First-principles data

r²SCAN+rVV10 predicts that calcium monophosphide (101̄0) [P6̄2m] with a magnesium germanium arsenide (100) [I4̄2d] overlayer has an interfacial work of separation of 1.40 J/m^2, a shortest distance across the interface of 2.35 Å and an interface dipole barrier of 1.07 eV.

r²SCAN with HSE06 band edges gives AlGaAs₂(110) with a dysprosium overlayer (remark: this method failed a lab check: a barrier's change between two contacts on one III–V crystal; this method failed a lab check: a barrier's change between two nitrides or other such compounds on Si or Ge; 4f levels left out) an n-type barrier height of 0.64 eV and a p-type barrier height of 1.10 eV.

r²SCAN+rVV10 predicts that AlInMgS₄ (I4̄) has a shear modulus μ of 19 GPa and a Young's modulus of elasticity of 49 GPa.

GGA-PBEsol predicts that MnNi₂Ta (I4/mmm) has a net magnetic moment μ of 0.56 μB per atom.

r²SCAN+rVV10 predicts that RbSe2Br6 (C2/c) has a calculated Eg^dir of 0.28 eV.

r²SCAN+rVV10 gives Cs2KUSe4 (P2/m) a main component Vzz of the EFG tensor at K of -1.62 ×10²¹ V/m², a (Vxx − Vyy)/Vzz at the K site of 0.83, a magnitude of the K quadrupole coupling constant of 2.36 MHz and a highest pure quadrupole resonance frequency of potassium of 1.31 MHz.

GGA-PBEsol gives CN (Pnnm) a lowest ω_opt(Γ) (< 0 if imaginary) of 288.6 cm-1, a Tr(κL)/3 at room temperature of 481.4 W/m-K and an average κL at room temperature (isotopically pure) of 491.6 W/m-K.

r²SCAN+U gives O₉PuV₃ (C2/c) a Pu 6d orbital occupancy per atom of 1.1, a centroid of the occupied Pu 6d PDOS (E_VBM = 0) of -4.78 eV, a Pu 5f orbital occupancy per atom of 5.1, a centroid of the occupied Pu 5f PDOS (E_VBM = 0) of -0.48 eV, a V 3d orbital occupancy per atom of 2.9 and a centroid of the occupied V 3d PDOS (E_VBM = 0) of -5.31 eV.

r²SCAN+rVV10 predicts that KTbZnTe3 (Cmcm) has a bulk modulus K of 24 GPa.

r²SCAN+U predicts that FeO₆Sr₃Y (R3̄c) has a slope of Eg versus pressure of -10.9 meV/GPa, a calculated band-gap deformation potential dE_g/d ln V of 1.21 eV, a calculated hydrostatic deformation potential of the lowest direct gap (dE/d ln V) of 1.15 eV, a d(log moment)/d(log volume) of 0.02 and a B of 111 GPa.

r²SCAN predicts that AlGe₄Pt₃Sr₂ (P4̄m2) has a resistivity × MFP, worst axis of 27.9 ×10⁻¹⁶ Ω m².

r²SCAN gives Mg₃O₆W (P2₁/c) a hole effective mass at 8 degrees from the direction perpendicular to the ab plane of 2.8 m_e, a hole effective mass at 8 degrees from the crystallographic a direction of 4.5 m_e and a hole effective mass along b of 4.5 m_e.

r²SCAN predicts that Ba₂PtSi₃ (Fmmm) has a shear modulus μ of 40 GPa and a Young's modulus of elasticity of 100 GPa.

r²SCAN+rVV10 predicts that Bi2MnSe4 (Fd-3m) has a bulk modulus K of 56 GPa.

r²SCAN+rVV10 predicts that As₄CaGd₂Th (P2/c) (remark: the magnetic order is undecided) has a net magnetic moment μ of 0.00 μB per atom.

r²SCAN+rVV10 gives In₇Ir₉S₂₄ (R3) a r2SCAN phonon thermal conductivity in the a direction at room temperature from Boltzmann transport theory of 6.88 W/m-K, a lattice thermal conductivity along the b axis at room temperature (BTE, r2SCAN) of 6.88 W/m-K, a lattice thermal conductivity along the c axis at room temperature (BTE, r2SCAN) of 4.75 W/m-K, a phonon mean free path at 50% cumulative lattice thermal conductivity at room temperature (BTE, r2SCAN) of 133.9 nm, an average lattice thermal conductivity κL at room temperature without isotope scattering (Boltzmann transport equation, r2SCAN) of 6.18 W/m-K and a four-phonon contribution to the total scattering rate of heat-carrying phonons at room temperature (BTE, r2SCAN) of 4.0 %.

r²SCAN gives B₂CaPt₅ (Immm) a Pt 5d orbital occupancy per atom of 8.9, a band center ε_5d − EF of occupied Pt states of -3.73 eV, a B 2p orbital occupancy per atom of 2.5 and a band center ε_2p − EF of occupied B states of -5.01 eV.

r²SCAN+U gives strontium manganese trioxide (SrMnO₃) (P6₃mc) a Mn–O nearest-neighbor distance of 1.89 Å and a Sr–O nearest-neighbor distance of 2.62 Å.

r²SCAN gives MgAu2Al2 (Pmmn) a main component Vzz of the EFG tensor at Mg of 0.80 ×10²¹ V/m², a (Vxx − Vyy)/Vzz at the Mg site of 0.93, a magnitude of the Mg quadrupole coupling constant of 3.86 MHz and a highest pure quadrupole resonance frequency of magnesium of 1.03 MHz.

HSE06 + spin-orbit coupling predicts that In0.9375Ga0.0625As0.8125Sb0.1875/AlSb on GaAs0.0625Sb0.9375(001) has a conduction band offset (second layer relative to the first layer) of 1.288 eV, a valence band offset (first layer relative to the second layer) of -0.028 eV, a calculated Eg(first layer) of 0.150 eV and a calculated Eg(second layer) of 1.410 eV.

rMS-RPBEl gives P_B⁰ (next to 2 N) in B₄N₃P (Amm2) (64-atom cell) a calculated max. energy gap near EF of 0.625 eV and a calculated E_LUMO − E_HOMO of 0.625 eV.

GGA-PBEsol predicts that CdLi₂S₄Sn (I4̄2m) (-3% biaxial strain in the (001) plane) has a lowest ω_opt(Γ) (< 0 if imaginary) of 68.52 cm-1, a mean high-frequency relative permittivity of 5.237, a long-wavelength refractive index n∞ averaged over polarisation directions of 2.288 and a linear birefringence (e-ray index minus o-ray index) of -0.071.

r²SCAN+rVV10, with independent particles gives SrRhBi (Pnma) an imaginary part of the film's refractive index at 365 nm of 1.71 and a film n at 365 nm of 2.59.

r²SCAN+rVV10 gives CrNaSe₄Sn (Pm) a mean atoms-in-molecules (AIM) basin volume for Na of 10.3 Å³, a mean atoms-in-molecules (AIM) basin volume for Cr of 10.8 Å³, a mean atoms-in-molecules (AIM) basin volume for Sn of 16.3 Å³ and a mean atoms-in-molecules (AIM) basin volume for Se of 33.6 Å³.

r²SCAN+U gives GaMoO₄ (I4₁md) (at 600 K) an a-axis phonon thermal conductivity κph of 5.9 W/m-K, a lattice thermal conductivity along [010] of 5.9 W/m-K and a κ_lat (c axis) of 5.9 W/m-K.

GGA-PBEsol predicts that MgNbPt₂ (P4/mmm) has a lowest ω_opt(Γ) (< 0 if imaginary) of 91.50 cm-1.

r²SCAN predicts that Ga₂Mg₃Y₃Zn (P6̄2m) has an Y 4d orbital occupancy per atom of 2.3, a band center ε_4d − EF of occupied Y states of -1.52 eV, a Zn 3d orbital occupancy per atom of 10, a band center ε_3d − EF of occupied Zn states of -7.27 eV, a Ga 4s orbital occupancy per atom of 1.3 and a band center ε_4s − EF of occupied Ga states of -6.15 eV.

r²SCAN gives the (112) face of Cl₄GdLi (I4₁/a) (top layer Cl, then 2 Cl) an ESS − EV (filled surface states) of 0.30 eV and an isotropic surface stress f (tensile positive) of 1.0 N/m.

r²SCAN predicts that RhSSn (P2₁/c) (at 600 K) has a phonon frequency at 50% of cumulative κ_lat (grain size 100 nm) of 69 cm-1 and a phonon frequency at 90% of cumulative κ_lat (grain size 100 nm) of 125 cm-1.

HSE06+D3(BJ) predicts that C₅H₈F₄N₂O (C2/c) (+0.75% biaxial strain in the (001) plane) has a calculated band gap of 6.42 eV.

r²SCAN predicts that CaGeO₅Si (C2/c) (at 600 K) has a Λ_median of heat-carrying phonons of 13 nm, a v_median of heat-carrying phonons of 4.1 km s⁻¹ and a median τ of heat-carrying phonons of 2.8 ps.

r²SCAN gives Ac₂K₂O₁₀Ti₃ (I4/mmm) a hole eff. mass (ab plane) of 1.8 m_e and a c-axis hole mass mh,c of 28 m_e.